{"formula": "A15 Mo₃Ge", "xc": "r2SCAN meta-GGA", "formation energy [eV/atom]": -0.15, "experimental value": "formation enthalpy -21 kJ/mol"}
{"formula": "hexagonal LuRh₃B₂", "sg": "P6/mmm", "xc": "r2SCAN+rVV10", "formation energy [eV/atom]": -0.76}
{"formula": "Hf2Ti2VN5", "sg": "R3m", "xc": "DFT-LDA", "formation energy [eV/atom]": -2.23}
{"formula": "Hg3O2Cl2", "sg": "P21/c", "xc": "r2SCAN+rVV10", "formation energy [eV/atom]": -0.64}